We ran r2SCAN+rVV10 on rhombohedral NbBS in R-3m, #166 and found that its lightness (L*) is 71, its redness (a*) is -1, its CIELAB b* (+ yellow, − blue) is 1 and its C*ab is 2. When KTbP4O12 in P21 is calculated with r2SCAN meta-GGA, the nb is 1.598, the index of refraction (polarization at polar angle 48° from z, azimuth 0° from x) is 1.611 and the index of refraction (polarization at polar angle 42° from z, azimuth 180° from x) is 1.617. When Mg incorporated on the Cu sublattice in monoclinic CuBSeS in Cc, #9 is calculated with HSE06 hybrid DFT, the (-/+) thermodynamic transition level above the valence band edge is 2.01 eV and the (-/+) thermodynamic transition level below the conduction band edge is 0.36 eV. When ThAg2P2 in P-3m1 is calculated with HSE06 hybrid DFT, the bulk modulus calculated with the HSE06 hybrid functional is 95 GPa, the shear modulus (HSE06) is 48 GPa and the elastic modulus E at the HSE06 level is 124 GPa. We ran r2SCAN meta-GGA on orthorhombic Y2Mg3In4 in Cmce, #64 and found that its avg. Bader vol. (Y) is 19.8 Å3, its avg. Bader vol. (Mg) is 8.1 Å3 and its avg. Bader vol. (In) is 39.2 Å3. When lithium niobite (LiNbO2) is calculated with G₀W₀@r2SCAN (with r2SCAN's spin-orbit coupling added), the calculated direct QP gap (G₀W₀+SOC) is 2.39 eV and the calculated direct QP gap minus fundamental QP gap (G_0W_0, SOC included) is 0.00 eV. We ran r2SCAN meta-GGA on orthorhombic Ta6Mn5Co in Immm, #71 and found that its (ρλ)_max (worst transport axis) is 23.9 ×10⁻¹⁶ Ω m² and its transport spin polarization is -30 %. We ran DFT (PBEsol) on hexagonal Cu7Ge2 in P-62m, #189 and found that its net spin moment is 0.0 μB/atom. We ran r2SCAN meta-GGA on Sc4AgGa2In in R-3m (at 12 GPa) and found that its length of lattice vector a is 4.652 Å, its unit-cell parameter c is 22.90 Å, its density is 6.289 g/cm³, its mean nearest-neighbour (NN) spacing is 2.803 Å, its minimum distance from Sc to its nearest neighbors is 2.786 Å and its longest Sc–neighbour distance in the first coordination sphere is 3.368 Å. We ran r2SCAN meta-GGA on hexagonal TbNiAl in P-62m, #189 and found that its bulk modulus B is 98 GPa. We ran r2SCAN+rVV10 on monoclinic MnSbSe4 in C2/m, #12 (calculated at 600 K) and found that its wavenumber below which modes carry 50% of the heat in a polycrystal with 100 nm grains is 59 cm⁻¹ and its wavenumber below which modes carry 90% of the heat in a polycrystal with 100 nm grains is 106 cm⁻¹. We ran r2SCAN+U on Ca2AlWO6 in P21/c and found that its Curie point Tc is 20 K, its mean-field ordering temperature is 26 K, its θCW is 26 K, its magnon bandwidth is 27 meV, its stiffness constant D in the magnon dispersion E = Dq² is 63 meV Å² and its exchange stiffness A is 0.23 pJ/m. We ran r2SCAN meta-GGA on orthorhombic Zr3Rh2Ir in Cmmm, #65 and found that its interband ε2 at 3 eV is 12 and its interband ε2 at 5 eV is 12. When rhombohedral NaRhSe2 in R3m, #160 is calculated with DFT (PBEsol) (remark: without LO-TO splitting), the highest phonon wavenumber at q = 0 (without LO–TO splitting) is 240 cm⁻¹. We ran r2SCAN+rVV10 on trigonal Tl2SnAs2Se6 in P-3, #147 and found that its electron effective mass is 0.40 m_e. When HfAuAl in P-6m2 is calculated with r2SCAN meta-GGA, the density is 12.44 g/cm³, the mean nearest-neighbour (NN) spacing is 2.699 Å, the length of lattice vector a is 4.411 Å, the unit-cell parameter c is 3.188 Å and the minimum pair distance r_min around Au sites is 2.547 Å.